Calculated properties

## ScMnGe (P-62m)
r2SCAN+rVV10 results
cell volume V (Z = 3): 153.7 Å³
volume per atom: 17.08 Å³

## AlO3Sc (C2/m)
rigid-ion Morse (force field) results
volume of the conventional unit cell (20 atoms): 208.4 Å³
volume per atom: 10.42 Å³

## Ta4NbRu (P4/mmm)
r2SCAN results
conventional cell volume: 103.0 Å³
number of formula units Z: 1

## CrSi2 (P6422)
r2SCAN results
unit cell volume (Z = 3): 104.2 Å³

## Hf2N4NbTa (Pmm2)
SevenNet-0 (machine-learned potential) results
volume of the conventional unit cell (8 atoms): 90.31 Å³
volume per atom: 11.29 Å³

## BaIn2Te4 (Ama2)
r2SCAN+rVV10 results
cell volume V (28 atoms): 1073 Å³
volume per atom: 38.33 Å³

## Cl2Zn (I-42d)
r2SCAN+D4 results
cell volume V: 295.6 Å³
number of formula units Z: 4
volume per atom: 24.63 Å³

## Co2NiTe4 (Fd-3m)
PBE results
unit cell volume (Z = 8): 1229 Å³

## Hf3O8Sn (P2)
PBEsol results
cell volume V: 144.1 Å³
number of atoms in the cell: 12
volume per atom: 12.01 Å³

## GeLaMn2Si (I4mm)
PBEsol results
volume of the unit cell: 169.5 Å³
number of formula units Z: 2

## Ag2Ru3STe6 (Pm)
r2SCAN results
cell volume V (24 atoms): 533.5 Å³

## AuIn2Na (Cmcm)
r2SCAN results
unit-cell volume: 369.9 Å³
number of formula units Z: 4

## GaInO3 (R32)
MACE-MPA-0 (machine-learned potential) results
unit cell volume (hexagonal axes, 30 atoms): 346.5 Å³

## AsHg2I (P3m1)
SevenNet-0 (machine-learned potential) results
volume of the conventional unit cell: 122.5 Å³
number of atoms in the cell: 4

## As2Ga5P2Sb (R3m)
PET-MAD-S 1.6+D3(BJ) (machine-learned potential) results
unit cell volume (hexagonal axes): 675.7 Å³
number of formula units Z: 3
volume per atom: 22.52 Å³

## Ti3Te2O12 (R-3)
HSE06 results
unit-cell volume (hexagonal axes): 1685 Å³
number of formula units Z: 6

## Bi2O7Si2 (Fd-3m)
r2SCAN results
volume of the conventional unit cell: 963.9 Å³
number of formula units Z: 8

## Al3Fe2 (P-3m1)
MACE-MPA-0 (machine-learned potential) results
remark: not the ground state
volume of the unit cell: 71.22 Å³
number of atoms in the cell: 5

## Ti4CrWN6 (C2/m)
PET-OMat-S (machine-learned potential) results
cell volume: 229.6 Å³
number of atoms in the cell: 24

## S2Sc2Se (Pm)
PET-MAD-S 1.6+D3(BJ) (machine-learned potential) results
conventional cell volume: 223.8 Å³
number of atoms in the cell: 10

## Al2AsIn2P3 (R3m)
HSE06 results
unit-cell volume (hexagonal axes): 567.0 Å³
number of atoms in the cell: 24
volume per atom: 23.63 Å³

## K2AlGaSe4 (C2)
SCAN+rVV10 results
volume of the unit cell: 465.9 Å³
number of formula units Z: 2

## GeSc2Te4 (R3m)
r2SCAN+rVV10 results
cell volume (hexagonal axes): 617.5 Å³
number of atoms in the cell: 21
volume per atom: 29.40 Å³

## Bi2Mn2Se5 (P-3m1)
r2SCAN results
unit cell volume (Z = 1): 254.9 Å³